Calculated properties

Measurements on HfO2 (P21/c) find a linear thermal expansion coefficient of 5.85 10⁻⁶/K (monoclinic, 298 to 1273 K). Within r2SCAN, quasi-harmonic to first order, monoclinic HfO2 in P21/c is found to have a thermal expansion along c at 300 K by r2SCAN of 9.0 10⁻⁶/K.
As measured, CaAl2O4 (P21/c) has a linear thermal expansion coefficient of 6.5 10⁻⁶/K (273 to 1073 K). calcium ferrite-type CaAl2O4 in Pnma was studied in r2SCAN, quasi-harmonic to first order, where its thermal expansion along c at 300 K by r2SCAN equals 7.6 10⁻⁶/K.